DFT results

The (110) surface of V3Ag2 in I4/mmm (6.4 Å film) was studied in HISS, where its D(E) averaged from about 0.2 eV below to about 0.2 eV above EF equals 0.435 states/eV per atom. P substituting for O in Y3ScO6 in Ia-3, no. 206 was studied in the study of a defect (r²SCAN, along one configuration coordinate), where its FWHM of the defect emission band at 300 K equals 0.60 eV and its Huang–Rhys parameter S of the defect center equals 15.7. A neutral vacant Ge site in Ca5Ge2N6 in C2/m, no. 12 (Wyckoff 4i, x = 0.34, y = 0, z = 0.92, germanium-rich growth) was studied in r²SCAN, where its Δμ_tot equals 0.0 Bohr magnetons. NpPd3 in Pm-3m, no. 221 was studied in r²SCAN, where its mean Np Bader volume equals 17.9 Å3 and its mean Pd Bader volume equals 17.5 Å3. Within r²SCAN, beta-PbAlO(BO3) is found to have an electric field gradient Vzz at Pb of -25.9 ×10²¹ V/m², a η of the EFG at Pb of 0.93, an electric field gradient Vzz at B of 2.62 ×10²¹ V/m², a η of the EFG at B of 0.06, a modulus of the boron nuclear quadrupole coupling e²Qq/h of 2.57 MHz and a highest B NQR frequency of 1.29 MHz. Bi7O4(PO4)4 in P-1, no. 2 was studied in r²SCAN, where its elastic tensor component C11 equals 163 GPa, its elastic tensor component C12 equals 28.6 GPa, its elastic tensor component C13 equals 53.7 GPa, its elastic tensor component C22 equals 131 GPa, its elastic tensor component C23 equals 47.6 GPa and its elastic tensor component C33 equals 108 GPa. Within r²SCAN+SOC, FePt4Zn3 in Pmma is found to have a magnetization due to electron spin of 0.39 T. Within r²SCAN+U shifted to the HSE06 gap, VO2 in P-1 is found to have a principal refractive index at 589 nm (31° from b) of 2.41, a n (λ = 589 nm, E at 24° to a) of 2.48 and a principal refractive index at 589 nm (axis inclined 36° to c) of 2.67.